DFT results

At the PBEsol level, Sr<sub>2</sub>CaSnTe<sub>4</sub> [P2/m, monoclinic] shows a volume of the conventional unit cell of 270.4 Å³ and a number of formula units Z of 1.
At the r²SCAN level, the dysprosium cobalt phosphide DyCo5P3 [Pnma] shows a volume of the conventional unit cell (36 atoms) of 432.0 Å³ and a volume per atom of 12.00 Å³.
According to PBE, SnPbSi<sub>2</sub>P<sub>2</sub>As<sub>2</sub> [Cm, monoclinic] has a volume of the conventional unit cell of 656.9 Å³ and a number of formula units Z of 4.
According to r²SCAN, Sr<sub>2</sub>AuZn<sub>7</sub> [P-4m2, tetragonal] has a volume of the conventional unit cell of 203.2 Å³, a number of formula units Z of 1 and a volume per atom of 20.32 Å³.
According to r²SCAN, Cd<sub>4</sub>SbAsI<sub>2</sub> [I-4, tetragonal] has a volume of the conventional unit cell of 576.8 Å³ and a number of atoms in the cell of 16.
At the rev-vdW-DF2 level, Ca2AgCd [Fm-3m] shows a volume of the conventional unit cell of 415.1 Å³ and a number of atoms in the cell of 16.
At the PET-OMat-S (machine-learned potential) level, vacancy-ordered double perovskite Cs2ZrBr6 [Fm-3m] shows a volume of the conventional unit cell of 1425 Å³, a number of atoms in the cell of 36 and a volume per atom of 39.59 Å³.
At the PET-OMAD-S (machine-learned potential) level, cubic indium mononitride shows a volume of the conventional unit cell (8 atoms) of 124.3 Å³.
At the MACE-MPA-0 (machine-learned potential) level, Au<sub>3</sub>Al<sub>3</sub>SeS<sub>5</sub> [Cm, monoclinic] shows a volume of the conventional unit cell (Z = 2) of 490.5 Å³ and a volume per atom of 20.44 Å³.
At the r²SCAN level, sodium yttrium oxide [R-3m, rhombohedral] shows a volume of the conventional unit cell (hexagonal axes, 12 atoms) of 165.0 Å³ and a volume per atom of 13.75 Å³.
According to r²SCAN, Cs<sub>4</sub>PtCN<sub>2</sub> [Cm, monoclinic] has a volume of the conventional unit cell (Z = 2) of 507.8 Å³ and a volume per atom of 31.74 Å³.
According to r²SCAN, CdSnP<sub>14</sub> [Pnma, orthorhombic] has a volume of the conventional unit cell (64 atoms) of 1443 Å³ and a volume per atom of 22.55 Å³.